First-principles data

1. SrTm2O4 in Cmcm: DFT (r2SCAN) cell volume V (Z = 4) 397.6 Å³, volume per atom 14.20 Å³
2. Li3Ca2ZnN3 in P-6m2, #187: DFT (r2SCAN) volume of the unit cell (Z = 1) 131.0 Å³, volume per atom 14.56 Å³
3. LaIrSn in P-62m, #189: DFT (r2SCAN) unit cell volume (Z = 3) 207.5 Å³
4. Sc2Co2Zn in Immm, #71: DFT (r2SCAN) unit cell volume (10 atoms) 154.2 Å³
5. V4GeSn3 in P2/m, #10: PET-OMat-S (machine-learned potential) volume of the unit cell 159.0 Å³, number of formula units Z 1, volume per atom 19.87 Å³
6. boron monophosphide in R3m, #160: rev-vdW-DF2 unit cell volume (hexagonal axes) 95.64 Å³, number of atoms in the cell 6
7. lithium rubidium molybdate in P63, #173: DFT (r2SCAN) cell volume (Z = 2) 251.2 Å³
8. NiAl2 in P-3m1, #164: DFT-PBE cell volume V (3 atoms) 41.54 Å³, volume per atom 13.85 Å³